At the r2SCAN level, Ti6NiIn2 (space group P-62m) shows an E$_{form}$ of -0.22 eV/atom. At the r2SCAN level, hexagonal zinc(II) oxide (ZnO) (space group #186) (at a temperature of 300 K) shows a phonon thermal conductivity along the a axis of 34 W m-1 K-1, a b-direction phonon thermal conductivity k$_{ph}$ of 34 W m-1 K-1 and a phonon thermal conductivity parallel to c of 28 W m-1 K-1. Experiment gives ZnO (wurtzite, P63mc) a thermal conductivity of 60 W/(m K) (in the basal plane) and a thermal conductivity of 69 W/(m K) (along c).